Calculated properties

| formula | symmetry | functional | result |
|---|---|---|---|
| Sr6Ni | Cmcm | DFT-r2SCAN | density 2.89 g/cm³; cohesive energy 2.20 eV/atom; states at Fermi level 0.46 per eV per atom |
| ilmenite-type zinc metatitanate | - | DFT-r2SCAN | mean Bader basin volume (Zn) 8.8 Å³; mean Bader basin volume (Ti) 6.9 Å³; mean Bader basin volume (O) 11.9 Å³ |